{"formula": "AgHg2GaS4", "sg": "I-42m", "xc": "r2SCAN", "mean electronic permittivity": 7.98}
{"formula": "hexagonal CdSe(11-20) on SrGeO3(10-1), lattice match 2", "xc": "r²SCAN+rVV10", "work of separation [J/m²]": 0.546, "shortest distance across [Å]": 2.21, "interface dipole [eV]": 0.747}
{"formula": "CaPtGaSn", "sg": "C2/m", "xc": "r2SCAN", "mean Bader charge (Ca) [e]": 1.39, "mean Bader charge (Pt) [e]": -1.55, "mean Bader charge (Ga) [e]": 0.08, "mean Bader charge (Sn) [e]": 0.08}
{"formula": "CuSeO3", "sg": "P21/m", "xc": "r²SCAN+rVV10", "bulk over shear modulus": 1.87, "longitudinal sound speed [km/s]": 3.23, "transverse sound speed [km/s]": 1.81, "mean sound speed [km/s]": 2.01, "Debye temperature [K]": 250, "minimum lattice thermal conductivity [W/(m K)]": 0.66}
{"formula": "interface between a-Ta0.6Dy0.4O2.1 and GaN", "xc": "dielectric-dependent PBE0", "remark": "a learned potential made the glass; 4f levels left out", "computed insulator gap [eV]": 5.955}
{"formula": "I-42d CuAlTe2(001) on F-43m ZnTe(100), fit 2", "xc": "r²SCAN+rVV10", "remark": "not checked against measurements", "valence offset (film less substrate) [eV]": 0.43, "conduction offset (film less substrate) [eV]": 0.41}
{"formula": "NiSnTeO6", "sg": "P-31c", "xc": "r²SCAN+U", "volume [Å³ per atom]": 11}
{"formula": "La2Pd4Pt2P", "sg": "I4/mmm", "xc": "r2SCAN", "wavelength (dip in reflectance) [nm]": 530, "reflectance (dip in reflectance) [%]": 40}